Computed values

We ran DFT (r2SCAN) on ZrB4 (P4/mbm) and found that its bulk modulus B0 is 207 GPa.
When P₂NHF₄ (#14) is calculated with r2SCAN+rVV10, the valence-band separation Ev1 − Ev2 is 0.00 eV.
When Tl3CuMn2Cl9 (C2/m) is calculated with hybrid DFT (HSE06), the highest Mn on-site moment magnitude within atom-centered spheres is 4.39 μB and the highest Cu on-site moment magnitude within atom-centered spheres is 0.61 μB.
We ran DFT (r2SCAN) on a random solid solution of Ir₀.₇₄₆Pd₀.₂₅₄ (#225) and found that its energy of mixing is 86.8 meV per atom, its regular-solution interaction parameter is 0.458 eV per shared site, its total spin moment per atom is 0.00 μB/atom, its density is 19.73 g/cm^3 and its volume in excess of the Vegard's law prediction is -0.4 %.
We ran BEEF-vdW on Sb₄S₂SeTe₃ (#44) and found that its DOS near EF (about ±0.2 eV) is 0.429 states/eV per atom.
When Ca₂ZnP₂ (#36) (at T = 600 K) is calculated with DFT (r2SCAN), the median mean free path Λ of thermal energy carriers is 14 nm, the median group speed of heat-conducting phonon modes is 3.0 km/s and the thermal-conductivity-weighted median phonon lifetime is 3.6 ps.
When mobile electrons in zinc-blende cadmium sulfide is calculated with r2SCAN + spin-orbit coupling, the Seebeck coefficient (1e+18 cm⁻³ doping, 600 K) is -350 μV K⁻¹, the Seebeck coefficient (1e+19 cm⁻³ doping, 600 K) is -168 μV K⁻¹ and the Seebeck coefficient (1e+20 cm⁻³ doping, 600 K) is -53 μV K⁻¹.
When Sc₂PtSi (#38) is calculated with DFT (r2SCAN), the nearest-neighbour Pt–Si distance is 2.59 Å, the nearest-neighbour Sc–Pt distance is 2.80 Å and the nearest-neighbour Sc–Si distance is 2.81 Å.
We ran DFT (r2SCAN) on MnPdPt₂ (#139) and found that its largest sphere-integrated spin magnetisation is 4.07 μB.
When CoOs₂F₁₂ (#2) is calculated with r2SCAN+U+rVV10, the nearest-neighbour Os–F distance is 1.84 Å and the nearest-neighbour Co–F distance is 2.03 Å.
We ran SCAN+rVV10 on CdBe₄S₂Se₃ (#44) (+3% [010] uniaxial strain) and found that its ΔE vs. the undeformed cell is 5.611 meV per atom and its σ_uniaxial (tensile > 0) is 3.271 GPa.
When Si migration by the interstitial mechanism in InGaAs2 (ordered zinc-blende, charge +2) is calculated with DFT (r2SCAN), the migration barrier in the (0 0 1) plane is 0.77 eV.
When Na₃Rh₂VSe₆ (#12) is calculated with DFT (r2SCAN), the average volume per atom is 20.6 Å³/atom.
We ran r2SCAN with HSE06 band edges on a Moᵢ center in diamond-cubic germanium (#227) (defect formation energy minimized over growth conditions) and found that its formation energy with the Fermi level at midgap is 4.39 eV.
We ran hybrid DFT (HSE06) on Al2SSe2 (Cc) (+0.5% uniaxial strain along [001]) and found that its theoretical direct band gap is 3.708 eV, its hole effective mass (harmonic mean over directions) is 1.538 m0, its ΔE vs. the undeformed cell is 0.128 meV per atom and its σ_uniaxial (tensile > 0) is 0.363 GPa.
We ran GFN1-xTB (tight binding) on SnSi₄Ge₂C (#8) (-4.5% (001) biaxial strain, out-of-plane dimension fixed) and found that its lowest optical-branch frequency at the BZ center (negative for an imaginary mode) is -49.69 cm⁻¹.